{"formula": "Hf2VGa2", "sg": "P4/mbm", "xc": "r2SCAN", "magnetic moment [μB per atom]": 0.00}
{"formula": "AlAsO4", "sg": "I4_1md", "xc": "HSE06", "magnetic moment [μB per atom]": 0.00}